Computed values

Task: estimate the r2SCAN+rVV10 result for the SnH₄(112̄) surface [C2/c].
Answer: surface energy 0.09 J/m²

Q: What does r²SCAN give for CuNiRhS₄ [Imma]?
A: The shear modulus is 45.9 GPa, the tensile modulus is 122 GPa, the Poisson's ratio (μ) is 0.32, the density ρ is 5.18 g/cm3, the B is 116 GPa and the A^U is 0.04.

Task: estimate the r²SCAN result for AgTi4S8 [F-43m].
Answer: average volume of silver atoms by Bader partitioning 20.1 Å³, average volume of titanium atoms by Bader partitioning 9.1 Å³ and average volume of sulfur atoms by Bader partitioning 25.4 Å³

Q: What does r2SCAN+U give for CoMnO₃ [R3̄]?
A: The net magnetic moment μ is 0.00 μ_B/atom.
Experiment gives it a saturation moment per atom of 0.144 μB (ilmenite, extrapolated to 0 K and infinite field).